Formula	Symmetry	Method	Calculated band gap [eV]	experiment
rhombohedral strontium titanium trioxide (SrTiO3)	#160	GW (G0W0 from PBE)	3.47	SrTiO3 (cubic perovskite): band gap = 3.3 eV (stated as direct at zone centre)